DFT results

At the r2SCAN+U level, SrNiHf2O6 (C2/m) shows a M_tot per f.u. of 0.00 Bohr magnetons.

According to DFT-r2SCAN, CaScO2 (R-3m, no. 166) has a total moment μ_tot of 0.00 μB per formula unit.

According to r2SCAN+U, Ba3FeIr2O9 (P63/mmc) has a M_tot per f.u. of 8.00 Bohr magnetons.

According to PBE+U, BaLaMn2O6 (R-3, no. 148) has a magnetic moment of 4.0 μB per formula unit.